With r2SCAN+rVV10, we obtain for Y3Ag3SnSe8 (R-3m) an energy above hull of 52 meV/atom, a cohesive energy of 4.36 eV/atom, a states at Fermi level of 0.05 per eV per atom, an unenhanced Sommerfeld coefficient of 1.6 mJ/(mol K²), a density of 5.94 g/cm³ and a formation energy with spin-orbit coupling of -1.178 eV/atom.
With r2SCAN meta-GGA, we obtain for CaLa2Y2 (R-3m) an energy above hull of 27 meV/atom, a cohesive energy of 3.61 eV/atom, a states at Fermi level of 1.22 per eV per atom, an unenhanced Sommerfeld coefficient of 14.45 mJ/(mol K²) and a density of 4.42 g/cm³.
Calculations on AcPaPt2Ge2 (P-3m1) with r2SCAN meta-GGA yield an energy above hull of 0.0 meV/atom, a cohesive energy of 5.91 eV/atom, a states at Fermi level of 0.13 per eV per atom, an unenhanced Sommerfeld coefficient of 1.86 mJ/(mol K²), a density of 12.36 g/cm³ and a formation energy with spin-orbit coupling of -1.079 eV/atom.
With r2SCAN meta-GGA, we obtain for Nb4AlSnC2 (P-6m2) an energy above hull of 17 meV/atom, a cohesive energy of 6.50 eV/atom, a states at Fermi level of 0.45 per eV per atom, an unenhanced Sommerfeld coefficient of 8.48 mJ/(mol K²), a density of 7.39 g/cm³ and a formation energy with spin-orbit coupling of -0.525 eV/atom.
Calculations on LaNi4Zn (Cmmm) with r2SCAN meta-GGA yield an energy above hull of 0.0 meV/atom, a cohesive energy of 4.31 eV/atom, a states at Fermi level of 0.64 per eV per atom, an unenhanced Sommerfeld coefficient of 9.06 mJ/(mol K²) and a density of 8.39 g/cm³.
Calculations on NiPt12Zn3 (P4/mmm) with r2SCAN meta-GGA yield an energy above hull of 2 meV/atom, a cohesive energy of 5.13 eV/atom, a states at Fermi level of 0.86 per eV per atom, an unenhanced Sommerfeld coefficient of 32.3 mJ/(mol K²), a density of 18.39 g/cm³ and a formation energy with spin-orbit coupling of -0.279 eV/atom.
With r2SCAN meta-GGA, we obtain for ZrAgB (Cmcm) an energy above hull of 26 meV/atom, a cohesive energy of 5.46 eV/atom, a states at Fermi level of 0.30 per eV per atom, an unenhanced Sommerfeld coefficient of 2.10 mJ/(mol K²) and a density of 8.04 g/cm³.
With r2SCAN meta-GGA, we obtain for Ca3Ni6PdPt2 (R-3m) an energy above hull of 112 meV/atom, a cohesive energy of 4.47 eV/atom, a states at Fermi level of 0.58 per eV per atom, an unenhanced Sommerfeld coefficient of 16.6 mJ/(mol K²), a density of 8.55 g/cm³ and a formation energy with spin-orbit coupling of -0.327 eV/atom.
With r2SCAN+rVV10, we obtain for ZnScTe (R-3m) an energy above hull of 116 meV/atom, a cohesive energy of 3.66 eV/atom, a states at Fermi level of 0.25 per eV per atom, an unenhanced Sommerfeld coefficient of 1.80 mJ/(mol K²), a density of 5.16 g/cm³ and a formation energy with spin-orbit coupling of -0.860 eV/atom.
With r2SCAN meta-GGA, we obtain for Mg6Ni7Al16 (Fm-3m) an energy above hull of 0.0 meV/atom, a cohesive energy of 3.86 eV/atom, a states at Fermi level of 0.29 per eV per atom, an unenhanced Sommerfeld coefficient of 19.7 mJ/(mol K²) and a density of 3.84 g/cm³.
With r2SCAN meta-GGA, we obtain for ordered Sr0.5Ca0.5Au5 (Pmmm) an energy above hull of 3 meV/atom, a cohesive energy of 3.63 eV/atom, a states at Fermi level of 0.30 per eV per atom, an unenhanced Sommerfeld coefficient of 4.32 mJ/(mol K²), a density of 13.83 g/cm³ and a formation energy with spin-orbit coupling of -0.468 eV/atom.
With r2SCAN meta-GGA, we obtain for Ti2CoNi5 (Pbam) an energy above hull of 25 meV/atom, a cohesive energy of 5.07 eV/atom, a states at Fermi level of 0.43 per eV per atom, an unenhanced Sommerfeld coefficient of 8.08 mJ/(mol K²) and a density of 8.18 g/cm³.
With r2SCAN meta-GGA, we obtain for CoNiCuSi (F-43m) an energy above hull of 55 meV/atom, a cohesive energy of 4.75 eV/atom, a states at Fermi level of 0.29 per eV per atom, an unenhanced Sommerfeld coefficient of 2.72 mJ/(mol K²) and a density of 8.07 g/cm³.
With r2SCAN meta-GGA, we obtain for Nb6Mo5Ir (Immm) an energy above hull of 0.0 meV/atom, a cohesive energy of 6.40 eV/atom, a states at Fermi level of 0.53 per eV per atom, an unenhanced Sommerfeld coefficient of 15.0 mJ/(mol K²), a density of 10.27 g/cm³ and a formation energy with spin-orbit coupling of -0.247 eV/atom.
Calculations on InZr4Te8 (R-3m) with r2SCAN+rVV10 yield an energy above hull of 25 meV/atom, a cohesive energy of 4.54 eV/atom, a states at Fermi level of 0.35 per eV per atom, an unenhanced Sommerfeld coefficient of 10.7 mJ/(mol K²), a density of 5.87 g/cm³ and a formation energy with spin-orbit coupling of -0.945 eV/atom.
With r2SCAN meta-GGA, we obtain for Ag3Sn (P-6m2) an energy above hull of 129 meV/atom, a cohesive energy of 2.84 eV/atom, a states at Fermi level of 0.32 per eV per atom, an unenhanced Sommerfeld coefficient of 3.04 mJ/(mol K²), a density of 9.39 g/cm³ and a formation energy with spin-orbit coupling of 0.131 eV/atom. In the lab, Ag3Sn (Cu3Ti type (oP8), Pmmn) shows a density of 9.93 g/cm³. In the lab, Ag3Sn (Pmmn) shows a formation enthalpy of -16.8 kJ/mol (298 K).